Task: estimate the hybrid DFT (HSE06) result for the S_O–N_i complex in m-HfO2 (remark: S_O–N_i(+6) may not be converged; S_O–N_i can rearrange into a lower defect; a level of S_O–N_i may be missing).
Answer: total spin moment for q = +6 1 μ_B

Task: estimate the hybrid DFT (HSE06) result for the O_As–Te_As complex in zinc blende GaAs (F-43m) (remark: the host may rearrange around O_As–Te_As(0)).
Answer: total spin moment for q = 0 0 μ_B